First-principles data

With PET-OMAD-S (machine-learned potential), we obtain for YCo₂Si₂ (space group I4/mmm) a wavenumber of the lowest-lying optical phonon at the Brillouin zone centre (negative if imaginary) of 174.6 cm^-1, a mean linear expansion coefficient α at room temperature of 8.213 10⁻⁶/K, a Grüneisen parameter at room temperature of 1.449, a heat capacity at constant pressure (300 K) of 109.00 J/(mol K) and an absolute entropy at 298.15 K of 116.50 J/(mol K).
In the lab, ScB2 (AlB2 type, P6/mmm) at ambient pressure shows a linear thermal expansion coefficient of 7.6 10⁻⁶/K (along c, 293 to 873 K, X-ray diffraction). In the lab, ScB2 (P6/mmm) at ambient pressure shows a linear thermal expansion coefficient of 7.1 10⁻⁶/K (293 to 873 K, average over directions). Calculations on AlB2-type ScB₂ (at a pressure of 15 GPa) with DFT (PBEsol) yield a wavenumber of the lowest-lying optical phonon at the Brillouin zone centre (negative if imaginary) of 468.2 cm^-1, a mean linear expansion coefficient α at room temperature of 4.097 10⁻⁶/K, a basal-plane linear expansion coefficient α⊥ at room temperature of 2.955 10⁻⁶/K, a c-axis coefficient of thermal expansion (CTE) at room temperature of 6.381 10⁻⁶/K, a Grüneisen parameter at room temperature of 1.145 and a heat capacity at constant pressure (300 K) of 45.81 J/(mol K).
Calculations on PbAs₂O₆ (space group P3̄1m) with DFT (PBEsol) yield a wavenumber of the lowest-lying optical phonon at the Brillouin zone centre (negative if imaginary) of 84.75 cm^-1, a mean linear expansion coefficient α at room temperature of 6.955 10⁻⁶/K, a Grüneisen parameter at room temperature of 1.030, a heat capacity at constant pressure (300 K) of 164.34 J/(mol K) and an absolute entropy at 298.15 K of 174.06 J/(mol K).
With DFT (PBEsol), we obtain for HgZnS₂ (space group P3m1) a wavenumber of the lowest-lying optical phonon at the Brillouin zone centre (negative if imaginary) of 36.92 cm^-1, a mean linear expansion coefficient α at room temperature of 4.217 10⁻⁶/K, a basal-plane linear expansion coefficient α⊥ at room temperature of 5.341 10⁻⁶/K, a Grüneisen parameter at room temperature of 0.479, a heat capacity at constant pressure (300 K) of 92.44 J/(mol K) and an absolute entropy at 298.15 K of 148.04 J/(mol K).
With DFT (PBEsol), we obtain for CdAu₃ (space group Pm3̄m) a wavenumber of the lowest-lying optical phonon at the Brillouin zone centre (negative if imaginary) of 75.52 cm^-1, a mean linear expansion coefficient α at room temperature of 17.41 10⁻⁶/K, a Grüneisen parameter at room temperature of 3.285, a heat capacity at constant pressure (300 K) of 104.00 J/(mol K) and an absolute entropy at 298.15 K of 194.92 J/(mol K).
With PET-OMAD-S (machine-learned potential), we obtain for GeSiC2 (space group P-4m2) a wavenumber of the lowest-lying optical phonon at the Brillouin zone centre (negative if imaginary) of 279.5 cm^-1, a mean linear expansion coefficient α at room temperature of 2.907 10⁻⁶/K, a basal-plane linear expansion coefficient α⊥ at room temperature of 2.565 10⁻⁶/K, a c-axis coefficient of thermal expansion (CTE) at room temperature of 3.590 10⁻⁶/K, a Grüneisen parameter at room temperature of 0.749 and a heat capacity at constant pressure (300 K) of 60.92 J/(mol K).
Experiment gives Hf (P63/mmc) at ambient pressure a linear thermal expansion coefficient of 6.1 10⁻⁶/K (293 to 673 K, mean over range), a Grüneisen parameter of 0.98 and a heat capacity of 26.2 J/(mol K) (273 to 373 K, mean over range). Experiment gives Hf (α hexagonal, P63/mmc) at ambient pressure a standard entropy of 43.6 J/(mol K). Calculations on alpha-Hf (at a pressure of 1.5 GPa) with DFT (PBEsol) yield a wavenumber of the lowest-lying optical phonon at the Brillouin zone centre (negative if imaginary) of 78.18 cm^-1, a mean linear expansion coefficient α at room temperature of 6.017 10⁻⁶/K, a Grüneisen parameter at room temperature of 1.109, a heat capacity at constant pressure (300 K) of 25.14 J/(mol K) and an absolute entropy at 298.15 K of 44.60 J/(mol K).
When AuSb2 (Pa-3) at ambient pressure is measured, the heat capacity is 18.5 cal/(mol K) (298 K) and the standard entropy is 119.2 J/(mol K) (298 K). Calculations on pyrite-type AuSb₂ (at a pressure of 8 GPa) with PET-OMAD-S (machine-learned potential) yield a wavenumber of the lowest-lying optical phonon at the Brillouin zone centre (negative if imaginary) of 43.27 cm^-1, a mean linear expansion coefficient α at room temperature of 7.126 10⁻⁶/K, a Grüneisen parameter at room temperature of 1.496, a heat capacity at constant pressure (300 K) of 72.99 J/(mol K) and an absolute entropy at 298.15 K of 125.85 J/(mol K).